DFT results

formula & symmetry & theory & maximum thickness-shear electromechanical coupling coefficient k² [%] & maximum clamped-film piezoelectric constant e31,f [C/m²] & maximum energy harvesting figure of merit [GPa] \\
\hline
Cd₂Zn₂Te₃Se & C2, #5 & r2SCAN+rVV10 and r2SCAN & 0.2 & 0.07 & 0 \\
Ca2MgBiSb & Cmc21 & r2SCAN+rVV10 and r2SCAN & 11.5 & 1.03 & 4.4 \\
ZnSc₂VO₆ & P1, #1 & r2SCAN+U and HSE06 & 14.4 & 2.10 & 19.2 \\
FeIn₂TeSe₃ & P1, #1 & r2SCAN+rVV10 and PBEsol+U & 1.1 & 0.20 & 0.35 \\
Cu₄ZrSe₄ & I4̄2m, #121 & DFT-r2SCAN & 0.1 & 0.10 & 0.11 \\
BaMnF₄ (barium manganese tetrafluoride) & Cmc2₁, #36 & PBEsol+U & 7.0 & 0.66 & 3.6 \\
Zr3Ni3Sb4 & I-43d & DFT-r2SCAN & 4.7 & 1.34 & 4.3 \\
InGaTe3 & Cc & r2SCAN+rVV10 and r2SCAN & 1.0 & 0.20 & 0.35 \\